Computed values

- SrV10O15 (space group Cmce): GAM (remark: doubtful: the cell isn't fully relaxed) conventional cell volume 1135 Å³, number of atoms in the cell 104
- AgCuCoSn (space group Pmmm): PBEsol conventional cell volume (Z = 1) 57.94 Å³, volume per atom 14.49 Å³
- AgCuAl2 (space group Imm2): PBE conventional cell volume (8 atoms) 123.0 Å³, volume per atom 15.37 Å³
- LiBi2 (space group Fm-3m): r2SCAN+rVV10 conventional cell volume 322.3 Å³, number of formula units Z 4
- Hf3Zr3As3P2N (space group Cm): N12 conventional cell volume 407.3 Å³, number of atoms in the cell 24
- Ag2TeS (space group Cmc21): mBEEF conventional cell volume 409.7 Å³, number of formula units Z 4
- Hf2ZrP (space group Cmcm): r2SCAN conventional cell volume (Z = 4) 310.2 Å³, volume per atom 19.39 Å³
- ScBC3 (space group Pbam): PBE conventional cell volume 178.4 Å³, number of atoms in the cell 20, volume per atom 8.920 Å³